DFT results

Zr2NiGe in P2_1/m
functional: r²SCAN
mean interband ε2 from 800 to 2500 nm: 32

ScRh4CuGa2 in P4/mmm
functional: r²SCAN
mean interband ε2 from 800 to 2500 nm: 27